Simulation summary

| formula | symmetry | functional | hull distance [meV per atom] | atomisation energy per atom [eV atom⁻¹] | density of states at the Fermi energy [per eV per atom] | bare electronic specific heat coefficient γ [mJ/(mol K²)] | density ρ [g/cm^3] |
|---|---|---|---|---|---|---|---|
| CeMgAg | P-62m | DFT-r2SCAN | 0.0 | 3.05 | 0.87 | 6.15 | 5.89 |